DFT results

formula; space group; functional; result
Al3BN2Sb2; Pm; HSE06+D3(BJ); "unit-cell volume 121.7 Å³; number of formula units Z 1"
ZnCl2; R-3m; PBE+D3(BJ); cell volume (hexagonal axes, Z = 3) 191.3 Å³
Hf3O8Zr; Amm2; PET-OMat-S (machine-learned potential); "volume of the conventional unit cell 271.8 Å³; number of formula units Z 2; volume per atom 11.32 Å³"
AlGaMgS4; R3m; DFT (LDA); conventional cell volume (hexagonal axes, 21 atoms) 409.2 Å³